Computed values

Crystal, Space group, Method, Result
rutile-type WO₂, -, PET-OMAD-S (machine-learned potential), unit cell volume 65.88 Å³; number of atoms in the cell 6
Ni₇Tc, Fm3̄m, OFR2, unit cell volume (32 atoms) 349.1 Å³
NaSbF₆, Fm3̄m, LDA, unit cell volume (32 atoms) 554.5 Å³; volume per atom 17.33 Å³
Rh₃YGe₂, Imma, r²SCAN, unit cell volume 400.8 Å³; number of formula units Z 4; volume per atom 16.70 Å³
Hf₂CB, R3̄m, MACE-MPA-0 (machine-learned potential), "unit cell volume (hexagonal axes, 12 atoms) 160.7 Å³"
Al₃GaCdMgO₈, R3m, GGA-PBEsol, unit cell volume (hexagonal axes) 432.5 Å³; number of formula units Z 3; volume per atom 10.30 Å³
WInLaO₆, P312, HSE, unit cell volume (Z = 1) 128.5 Å³; volume per atom 14.27 Å³
Li₄AsI, I4/mmm, GGA-PBE, unit cell volume 272.0 Å³; number of atoms in the cell 12
MoSSe, Cm, PBE+D3(BJ), unit cell volume (Z = 8) 441.7 Å³; volume per atom 18.40 Å³
BAs, P63/mmc, LDA, unit cell volume (Z = 2) 70.97 Å³
KTmO2, R-3m, r²SCAN, unit cell volume (hexagonal axes) 183.8 Å³; number of formula units Z 3
Li2NdTe2, P-3m1, r²SCAN, unit cell volume 132.8 Å³; number of formula units Z 1
Ti4Nb5, P-3m1, SG4, unit cell volume (Z = 1) 152.6 Å³; volume per atom 16.96 Å³
PbSiGe2, R3m, GGA-PBEsol, "unit cell volume (hexagonal axes, 12 atoms) 312.5 Å³"
ZnGeN₂, R3̄m, GGA-PBEsol, "unit cell volume (hexagonal axes, Z = 3) 114.1 Å³"
Fe₆ZrHf₅, Cmmm, r²SCAN, unit cell volume 372.2 Å³; number of formula units Z 2
PtV₂Ti₂, I4/mmm, GAM, unit cell volume 150.6 Å³; number of atoms in the cell 10; volume per atom 15.06 Å³
Mg4N2BrI, R-3m, HSE, "unit cell volume (hexagonal axes, 24 atoms) 389.4 Å³"
Ag₂SrSeTe, P3m1, r²SCAN, unit cell volume (5 atoms) 135.7 Å³; volume per atom 27.14 Å³
CoIn₂Na₃O₆, C2/m, MACE-MPA-0 (machine-learned potential), unit cell volume (24 atoms) 292.6 Å³
cubic perovskite MgNaF₃, -, r2SCAN+rVV10, unit cell volume 58.09 Å³; number of atoms in the cell 5; volume per atom 11.62 Å³
Li3Rh2IrO6, C2/m, r²SCAN, unit cell volume (Z = 2) 228.7 Å³
Hf₂C, Fd3̄m, r²SCAN, unit cell volume 789.6 Å³; number of atoms in the cell 48
ScO2, P-1, MACE-MPA-0 (machine-learned potential), unit cell volume 102.9 Å³; number of atoms in the cell 9
L12 Al₃Sc, Pm3̄m, SCAN, unit cell volume (Z = 1) 67.92 Å³
Pt₃Pd₃CoMn, Pmm2, GGA-PBE, unit cell volume (Z = 1) 118.6 Å³
PtCoH₆, R3̄, r²SCAN, unit cell volume (hexagonal axes) 171.0 Å³; number of atoms in the cell 24
VTiPb₂O₆, I4mm, GGA-PBEsol, unit cell volume 260.4 Å³; number of formula units Z 2; volume per atom 13.02 Å³
PtAcSb, P6₃mc, r2SCAN+rVV10, unit cell volume 335.6 Å³; number of formula units Z 4; volume per atom 27.97 Å³
Cd₂Mg₂Te₃Se, C2, r²SCAN, unit cell volume (16 atoms) 521.8 Å³
TaHf₂Se₄Te₂, P3m1, rVV10, unit cell volume (Z = 1) 238.5 Å³
PtRhIrNb, Pmmm, GGA-PBEsol, unit cell volume 58.85 Å³; number of formula units Z 1